Computed values

- Rh3PtAl4 (P4/mmm): WC formation energy -1.02 eV/atom
- tetragonal Ni2Zn5 (P4/mbm): r²SCAN formation energy -0.17 eV/atom
- monoclinic Cs3La8Ge7Se9 (Cm): r²SCAN formation energy -1.50 eV/atom
- monoclinic Ga2S3 (Cc): HSE formation energy -0.79 eV/atom [experiment: formation enthalpy -122.8 kcal/mol (298 K)]
- tetragonal Gd2PtAl4Ge2 (I4/mmm): r²SCAN formation energy -0.82 eV/atom
- triclinic C12H24Br2FeN24O6 (P-1): r2SCAN+rVV10 formation energy -0.12 eV/atom
- trigonal Y3Mg2Ga (P-3m1): r²SCAN formation energy -0.30 eV/atom
- rhombohedral LaCl2Br (R-3m): r2SCAN+D3(BJ) formation energy -2.56 eV/atom